DFT results

DFT (r2SCAN) run on Ca3Au4Sn2 (space group C2/m) finished: λ at the reflectance dip = 570 nm, reflectivity at the dip = 52 %